{"formula": "Cu3Sb", "sg": "Fm-3m", "xc": "r2SCAN", "absorption of a small sphere in water (400 to 700 nm) [μm²/μm³]": 9.5, "absorption of a small sphere in water (700 to 1350 nm) [μm²/μm³]": 3.4}
{"formula": "Hf-Ta compound HfTa2", "sg": "#194", "xc": "r2SCAN", "absorption of a small sphere in water (400 to 700 nm) [μm²/μm³]": 10, "absorption of a small sphere in water (700 to 1350 nm) [μm²/μm³]": 4.6}
{"formula": "Ti-Pd-In compound TiPd5In4", "sg": "#123", "xc": "r2SCAN", "absorption of a small sphere in water (400 to 700 nm) [μm²/μm³]": 22, "absorption of a small sphere in water (700 to 1350 nm) [μm²/μm³]": 5.3}
{"formula": "Mg-In-Ga compound Mg5InGa", "sg": "#123", "xc": "r2SCAN", "absorption of a small sphere in water (400 to 700 nm) [μm²/μm³]": 9.3, "absorption of a small sphere in water (700 to 1350 nm) [μm²/μm³]": 3.6}
{"formula": "Ca-Pd-Tl-Pb compound Ca3Pd3TlPb2", "sg": "#38", "xc": "r2SCAN", "absorption of a small sphere in water (400 to 700 nm) [μm²/μm³]": 24, "absorption of a small sphere in water (700 to 1350 nm) [μm²/μm³]": 5.3}
{"formula": "VMn6Ge (vanadium manganese germanide)", "sg": "#123", "xc": "r2SCAN", "absorption of a small sphere in water (400 to 700 nm) [μm²/μm³]": 14, "absorption of a small sphere in water (700 to 1350 nm) [μm²/μm³]": 6.3}
{"formula": "LaNi2P2 (lanthanum nickel phosphide)", "sg": "#139", "xc": "r2SCAN", "absorption of a small sphere in water (400 to 700 nm) [μm²/μm³]": 22, "absorption of a small sphere in water (700 to 1350 nm) [μm²/μm³]": 7.2}
{"formula": "SrAlAs (strontium aluminum arsenide)", "sg": "#62", "xc": "r2SCAN+rVV10", "absorption of a small sphere in water (400 to 700 nm) [μm²/μm³]": 9.3, "absorption of a small sphere in water (700 to 1350 nm) [μm²/μm³]": 3.9}
{"formula": "Ca2YMgO (calcium yttrium magnesium oxide)", "sg": "#123", "xc": "r2SCAN", "absorption of a small sphere in water (400 to 700 nm) [μm²/μm³]": 26, "absorption of a small sphere in water (700 to 1350 nm) [μm²/μm³]": 8.6}
{"formula": "Ca-Pt-In compound CaPt2In3", "sg": "#224", "xc": "r2SCAN", "absorption of a small sphere in water (400 to 700 nm) [μm²/μm³]": 26, "absorption of a small sphere in water (700 to 1350 nm) [μm²/μm³]": 3.3}
{"formula": "InTi3S6", "sg": "P-3m1", "xc": "r2SCAN+rVV10", "absorption of a small sphere in water (400 to 700 nm) [μm²/μm³]": 17, "absorption of a small sphere in water (700 to 1350 nm) [μm²/μm³]": 6.0}
{"formula": "Sr-Pt-Au-Al compound Sr2PtAuAl4", "sg": "#38", "xc": "r2SCAN", "absorption of a small sphere in water (400 to 700 nm) [μm²/μm³]": 23, "absorption of a small sphere in water (700 to 1350 nm) [μm²/μm³]": 7.3}
{"formula": "Ba-Zn-Ga-Al compound Ba2Zn4Ga3Al", "sg": "#115", "xc": "r2SCAN", "absorption of a small sphere in water (400 to 700 nm) [μm²/μm³]": 15, "absorption of a small sphere in water (700 to 1350 nm) [μm²/μm³]": 7.0}
{"formula": "V2Fe3Zn", "sg": "P4/mmm", "xc": "r2SCAN", "absorption of a small sphere in water (400 to 700 nm) [μm²/μm³]": 11, "absorption of a small sphere in water (700 to 1350 nm) [μm²/μm³]": 3.4}
{"formula": "MgRh2", "sg": "Cm", "xc": "r2SCAN", "absorption of a small sphere in water (400 to 700 nm) [μm²/μm³]": 13, "absorption of a small sphere in water (700 to 1350 nm) [μm²/μm³]": 3.2}
{"formula": "Co-In-Sn compound Co4InSn6", "sg": "#121", "xc": "r2SCAN", "absorption of a small sphere in water (400 to 700 nm) [μm²/μm³]": 8.5, "absorption of a small sphere in water (700 to 1350 nm) [μm²/μm³]": 4.5}